Calculations on amorphous HfO2 with a Hf3Mg overlayer with r2SCAN meta-GGA (remark: a learned potential made the glass; this method failed a lab check: effective work function on HfO₂) yield a Φm,eff of 3.39 eV.
With r2SCAN meta-GGA, we obtain for amorphous HfSiO4 with a Mo3Ni overlayer (remark: a learned potential made the glass; this method failed a lab check: effective work function on HfO₂) a Φm,eff of 4.363 eV.